DFT results

Pd7AgSe2 (I4/mmm, No. 139) was studied in r2SCAN, where its formation energy equals -0.12 eV atom⁻¹.